{"compound": "lanthanum oxyhydride (LaHO)", "space_group": "P4/nmm", "method": "DFT (r2SCAN)", "energy above hull [meV/atom]": 0.0, "cohesive energy [eV/atom]": 5.44, "density [g/cm³]": 5.56}
{"compound": "Cs2SbBr6Cl", "space_group": "Fm-3m", "method": "r2SCAN+rVV10", "energy above hull [meV/atom]": 80, "cohesive energy [eV/atom]": 2.63, "density [g/cm³]": 4.17, "formation energy with spin-orbit coupling [eV/atom]": -1.172}
{"compound": "Sc2S2IBr", "space_group": "Pmm2", "method": "r2SCAN+rVV10", "energy above hull [meV/atom]": 3, "cohesive energy [eV/atom]": 4.91, "density [g/cm³]": 3.65, "formation energy with spin-orbit coupling [eV/atom]": -1.985}
{"compound": "indium(I) chloride (InCl)", "space_group": "Cmcm", "method": "r2SCAN+rVV10", "energy above hull [meV/atom]": 7, "cohesive energy [eV/atom]": 2.98, "density [g/cm³]": 4.44, "lab value": "density 4.18 g/cm³ (red, 298 K); InCl (P213): cohesive energy 2.95 eV per atom"}
{"compound": "In3V2F9", "space_group": "R-3c", "method": "r2SCAN+U", "energy above hull [meV/atom]": 103, "density [g/cm³]": 4.37}
{"compound": "K2CrH5", "space_group": "P4/mmm", "method": "DFT (r2SCAN)", "energy above hull [meV/atom]": 0.0, "cohesive energy [eV/atom]": 2.37, "density [g/cm³]": 1.76}
{"compound": "kaliochalcite (KCu2H3S2O10)", "method": "DFT (r2SCAN)", "energy above hull [meV/atom]": 0.0, "cohesive energy [eV/atom]": 4.12, "density [g/cm³]": 3.44}
{"compound": "K2AuAlCl6", "space_group": "C2", "method": "r2SCAN+rVV10", "energy above hull [meV/atom]": 43, "cohesive energy [eV/atom]": 3.47, "density [g/cm³]": 2.85, "formation energy with spin-orbit coupling [eV/atom]": -1.740}